Calculated properties

Within DFT (r2SCAN), Pd2PtBi [P4/mmm] is found to have an average Bader volume per Pd atom of 16.1 Å3, an average Bader volume per Pt atom of 19.2 Å3 and an average Bader volume per Bi atom of 18.1 Å3.